DFT results

At the r2SCAN meta-GGA level, Zn3CuSr2 (Fmmm) shows a perceptual lightness L* of 85, an a* of -1, a CIELAB yellow-blue coordinate b* of 0.00 and a metric chroma C*_ab of 1.